| Compound | Symmetry | Theory | Result |
|---|---|---|---|
| tetragonal MnFe2PtN | P4/mmm | r2SCAN | interband part of Im ε(ω) at a photon energy of 3 eV 18; interband part of Im ε(ω) at a photon energy of 5 eV 9.9 |
| Zn6P5 | R-3c | r2SCAN | interband part of Im ε(ω) at a photon energy of 0.5 eV 18; interband part of Im ε(ω) at a photon energy of 0.75 eV 9.2; interband part of Im ε(ω) at a photon energy of 1 eV 5.3; interband part of Im ε(ω) at a photon energy of 1.25 eV 3.2; interband part of Im ε(ω) at a photon energy of 1.5 eV 2.6; interband part of Im ε(ω) at a photon energy of 2 eV 1.5 |
| tetragonal LaIr2P2 | I4/mmm | r2SCAN | interband part of Im ε(ω) at a photon energy of 3 eV 9.4; interband part of Im ε(ω) at a photon energy of 5 eV 9.7 |
| orthorhombic La2Rh2Cu | Immm | r2SCAN | interband part of Im ε(ω) at a photon energy of 3 eV 19; interband part of Im ε(ω) at a photon energy of 5 eV 8.5 |
| orthorhombic YScGa4 | Immm | r2SCAN | interband part of Im ε(ω) at a photon energy of 0.5 eV 14; interband part of Im ε(ω) at a photon energy of 0.75 eV 10; interband part of Im ε(ω) at a photon energy of 1 eV 9.8; interband part of Im ε(ω) at a photon energy of 1.25 eV 12; interband part of Im ε(ω) at a photon energy of 1.5 eV 20; interband part of Im ε(ω) at a photon energy of 2 eV 17 |
| Cu2Ag5 | I4/mmm | r2SCAN | interband part of Im ε(ω) at a photon energy of 0.5 eV 14; interband part of Im ε(ω) at a photon energy of 0.75 eV 8.7; interband part of Im ε(ω) at a photon energy of 1 eV 5.1; interband part of Im ε(ω) at a photon energy of 1.25 eV 1.9; interband part of Im ε(ω) at a photon energy of 1.5 eV 1.1; interband part of Im ε(ω) at a photon energy of 2 eV 2.1 |
| SrMg11Pt | C2/m | r2SCAN | interband part of Im ε(ω) at a photon energy of 0.5 eV 128; interband part of Im ε(ω) at a photon energy of 0.75 eV 70; interband part of Im ε(ω) at a photon energy of 1 eV 40; interband part of Im ε(ω) at a photon energy of 1.25 eV 29; interband part of Im ε(ω) at a photon energy of 1.5 eV 22; interband part of Im ε(ω) at a photon energy of 2 eV 13 |
| orthorhombic Sr2IrPtSn4 | Amm2 | r2SCAN | interband part of Im ε(ω) at a photon energy of 0.5 eV 35; interband part of Im ε(ω) at a photon energy of 0.75 eV 27; interband part of Im ε(ω) at a photon energy of 1 eV 25; interband part of Im ε(ω) at a photon energy of 1.25 eV 16; interband part of Im ε(ω) at a photon energy of 1.5 eV 13; interband part of Im ε(ω) at a photon energy of 2 eV 13 |
| trigonal CaLaPd2Zn2 | P-3m1 | r2SCAN | interband part of Im ε(ω) at a photon energy of 0.5 eV 65; interband part of Im ε(ω) at a photon energy of 0.75 eV 39; interband part of Im ε(ω) at a photon energy of 1 eV 30; interband part of Im ε(ω) at a photon energy of 1.25 eV 25; interband part of Im ε(ω) at a photon energy of 1.5 eV 21; interband part of Im ε(ω) at a photon energy of 2 eV 11 |
| monoclinic BaMg3Ga | P2_1/m | r2SCAN | interband part of Im ε(ω) at a photon energy of 3 eV 9.8; interband part of Im ε(ω) at a photon energy of 5 eV 2.4 |
| orthorhombic HfZr2Bi3 | Cmcm | r2SCAN+rVV10 | interband part of Im ε(ω) at a photon energy of 0.5 eV 30; interband part of Im ε(ω) at a photon energy of 0.75 eV 29; interband part of Im ε(ω) at a photon energy of 1 eV 26; interband part of Im ε(ω) at a photon energy of 1.25 eV 23; interband part of Im ε(ω) at a photon energy of 1.5 eV 26; interband part of Im ε(ω) at a photon energy of 2 eV 21 |
| orthorhombic Rh3PdSn2 | Cmmm | r2SCAN | interband part of Im ε(ω) at a photon energy of 3 eV 12; interband part of Im ε(ω) at a photon energy of 5 eV 9.3 |
| hexagonal Mg3Rh3CuGa2 | P-62m | r2SCAN | interband part of Im ε(ω) at a photon energy of 3 eV 12; interband part of Im ε(ω) at a photon energy of 5 eV 8.7 |
| monoclinic Zr2TaTe6 | C2/m | r2SCAN+rVV10 | interband part of Im ε(ω) at a photon energy of 0.5 eV 13; interband part of Im ε(ω) at a photon energy of 0.75 eV 18; interband part of Im ε(ω) at a photon energy of 1 eV 18; interband part of Im ε(ω) at a photon energy of 1.25 eV 17; interband part of Im ε(ω) at a photon energy of 1.5 eV 13; interband part of Im ε(ω) at a photon energy of 2 eV 6.1 |
| hexagonal ScNi2Sb | P6_3/mmc | r2SCAN | interband part of Im ε(ω) at a photon energy of 0.5 eV 13; interband part of Im ε(ω) at a photon energy of 0.75 eV 31; interband part of Im ε(ω) at a photon energy of 1 eV 50; interband part of Im ε(ω) at a photon energy of 1.25 eV 27; interband part of Im ε(ω) at a photon energy of 1.5 eV 18; interband part of Im ε(ω) at a photon energy of 2 eV 12 |
| orthorhombic Ti3PtN | Cmcm | r2SCAN | interband part of Im ε(ω) at a photon energy of 0.5 eV 71; interband part of Im ε(ω) at a photon energy of 0.75 eV 50; interband part of Im ε(ω) at a photon energy of 1 eV 37; interband part of Im ε(ω) at a photon energy of 1.25 eV 30; interband part of Im ε(ω) at a photon energy of 1.5 eV 28; interband part of Im ε(ω) at a photon energy of 2 eV 22 |